CoCl2 (P42/nmc) by r2SCAN+U+rVV10 → total magnetic moment 0.00 μB per formula unit
Mg3NF3 (Pm-3m) by r2SCAN → total magnetic moment 0.00 μB per formula unit
ZnSiP2 (Pna21) by HSEsol → total magnetic moment 0.00 μB per formula unit
Hg2GeSiP4 (I-4) by r2SCAN → total magnetic moment 0.00 μB per formula unit